Simulation summary

1. orthorhombic Br2 Er1 S2 Sm1 in Pmm2: r2SCAN+rVV10 effective mass of electrons 0.89 mₑ
2. trigonal Bi1 Ge1 Na1 Te3 in P3m1, uniaxial strain ε = +1% along [0001]: r2SCAN meta-GGA effective mass of electrons 0.19 mₑ
3. Ca2NbWN5 in Cmc21: r2SCAN meta-GGA effective mass of electrons 1.50 mₑ
4. monoclinic K2 Li2 Te4 U1 in C2/m: r2SCAN+rVV10 effective mass of electrons 5.50 mₑ
5. tetragonal Rb1 S4 Sm1 in P4/nbm: r2SCAN+rVV10 effective mass of electrons 0.61 mₑ
6. tetragonal N4 Np2 Sr1 in I41/amd: r2SCAN meta-GGA effective mass of electrons 3.60 mₑ
7. triclinic O24 Sb14 W1 in P1: r2SCAN meta-GGA effective mass of electrons 2.53 mₑ
8. YIn2GaN4 in Pmm2: DFT (PBEsol) effective mass of electrons 0.14 mₑ
9. CsK2TlCl4 in P2/m: DFT (PBEsol) effective mass of electrons 0.67 mₑ
10. triclinic Os2 S1 Sb2 Te1 in P-1: DFT (PBEsol) effective mass of electrons 0.49 mₑ
11. Ca2RhTaO6 in P21/c: r2SCAN meta-GGA effective mass of electrons 0.69 mₑ
12. Na2Nb2SeS3 in P3m1: r2SCAN meta-GGA effective mass of electrons 0.65 mₑ
13. tetragonal Cl2 Cs2 K2 O1 in I4/mmm: r2SCAN+rVV10 effective mass of electrons 0.46 mₑ
14. hexagonal As1 F3 in P63/mmc: rSCAN effective mass of electrons 1.42 mₑ
15. triclinic H2 In2 S1 Se1 in P1, SL with (m, n) = (1, 1): mBEEF effective mass of electrons 0.32 mₑ
16. monoclinic K1 O12 P4 Y1 in C2/c: r2SCAN meta-GGA effective mass of electrons 0.53 mₑ
17. orthorhombic Bi2 Cs2 Li1 Sc1 in Ibam: r2SCAN+rVV10 effective mass of electrons 2.50 mₑ
18. rhombohedral Bi1 Ni2 O6 Sb1 in R3: r2SCAN+U effective mass of electrons 3.60 mₑ
19. orthorhombic Cl5 Cs1 Mg1 Tl2 in Immm: r2SCAN+rVV10 effective mass of electrons 0.97 mₑ
20. rhombohedral Cd4 S1 Te4 Zn1 in R3m: r2SCAN meta-GGA effective mass of electrons 0.11 mₑ
21. monoclinic As1 H1 K4 in C2/c: r2SCAN+rVV10 effective mass of electrons 0.70 mₑ
22. trigonal Hf1 S3 Se5 Sn3 in P3m1: r2SCAN+D3(BJ) effective mass of electrons 0.47 mₑ
23. ZrGe2O6 in P-31m: r2SCAN meta-GGA effective mass of electrons 1.10 mₑ
24. monoclinic Ce1 Cs4 F7 in C2/m: r2SCAN+U effective mass of electrons 10.00 mₑ
25. alpha-P3N5 in C2/c: r2SCAN meta-GGA effective mass of electrons 0.96 mₑ
26. orthorhombic F8 K2 Na1 Th1 in Pmmm: r2SCAN meta-GGA effective mass of electrons 16.00 mₑ
27. tetragonal F1 La1 S2 Sr1 in P4/nmm: vdW-DF-cx (remark: doubtful: the gap is so narrow that the bands may be inverted) effective mass of electrons 0.39 mₑ
28. AgSc4AlSe8 in P-42m, -1.2% uniaxial strain along [100]: DFT-LDA (remark: doubtful) effective mass of electrons 2.44 mₑ
29. triclinic F8 Hg1 La1 Na2 in P-1: r2SCAN meta-GGA effective mass of electrons 10.00 mₑ
30. orthorhombic As2 Cs2 Lu1 Na1 in Ibam: r2SCAN+rVV10 effective mass of electrons 0.49 mₑ
31. tetragonal C1 Cl1 N1 in I4mm: N12 (remark: doubtful) effective mass of electrons 1.14 mₑ
32. CaAlSiO4F in C2/c: r2SCAN meta-GGA effective mass of electrons 0.50 mₑ